| Crystal | Space group | System | Theory | Result | expt. |
|---|---|---|---|---|---|
| NbFeGe | P-62m, no. 189 | - | DFT-r2SCAN | electrons per atom (filled shells, Nb 4d) 4.4; band centre from the Fermi level (filled shells, Nb 4d) -2.82 eV; electrons per atom (filled shells, Fe 3d) 6.8; band centre from the Fermi level (filled shells, Fe 3d) -2.80 eV; electrons per atom (filled shells, Ge 4s) 1.3; band centre from the Fermi level (filled shells, Ge 4s) -10.10 eV | - |
| UFe8Al4 | I4/mmm | - | DFT-r2SCAN | field gradient Vzz (Al) 1.32 ×10²¹ V/m²; field gradient's asymmetry (Al) 0.63; quadrupole coupling size (Al) 4.68 MHz; highest NQR line (Al) 1.32 MHz | - |
| Pb₂CuPaS₅ | Cmc2₁, no. 36 | - | r²SCAN shifted to the HSE06 gap + SOC | refractive index at 589 nm (along a) 3.64; refractive index at 589 nm (along b) 3.48; refractive index at 589 nm (along c) 3.23 | - |
| C₁₂H₁₅N₃O₄ | P1, no. 1 | - | r²SCAN+rVV10 shifted to the HSE06 gap | refractive index at long wavelengths 1.74; electronic permittivity 3.02; refractive index at 589 nm 1.79; birefringence at long wavelengths 0.411; birefringence at 589 nm 0.482; Abbe number 20 | - |
| Ti3MnC4 | Cmmm | double counting: fixed, bands: pbesol, kelvin: 600 | PBEsol+DMFT at 600 K with a fixed double counting | magnetic ions' share of the states at the poorer edge of the gap by DMFT, taken as 0 if there is no gap or a wide band sets it 0.00 % | - |
| AgBi₂RhO₆ | R3, no. 146 | - | DFT-HSE06 | electronic permittivity 10.4; refractive index 3.23; birefringence 0.598; reflectance below the gap 0.278; electronic polarisability 25.5 Å³ per formula unit | - |
| GeS₂ | Fdd2, no. 43 | In at the Ge position (site 1 of 2), 1 of 12 replaced | DFT (LDA) | computed widest gap near the Fermi level 2.093 eV; computed gap between filled and empty levels 0.000 eV | undoped GeS2 (phase not stated): band gap 3.4 eV |
| ZrNiSi | Pnma, no. 62 | - | DFT-r2SCAN | states at the Fermi level 0.16 per eV per atom | - |
| LuF₃ | Pm-3m, no. 221 | - | DFT-r2SCAN | nearest neighbours (Lu–F) 2.13 Å | - |
| KPt2Se3 | R-3m | at 600 K | r²SCAN+rVV10 | lattice thermal conductivity 1.7 W/(m K); isotopically pure lattice thermal conductivity 1.7 W/(m K); lattice thermal conductivity in 100 nm grains 1.2 W/(m K); lattice thermal diffusivity 1.0 mm²/s; isochoric heat capacity 1.64 MJ/(m³ K); heat capacity weighted anharmonic linewidth percent of frequency 2.7 | - |
| CaPb2Sb2 | R-3m | - | DFT-r2SCAN | shear modulus 18 GPa; Young's modulus 46 GPa | - |
| Cu₂AlBSe₄ | I-4, no. 82 | - | DFT-r2SCAN | band gap's slope at 300 K -0.37 meV/K; band gap's zero point shift -93 meV; band gap's shift at 300 K -159 meV; band gap's change from 0 to 300 K -66 meV; mean electronic permittivity 7.80 | - |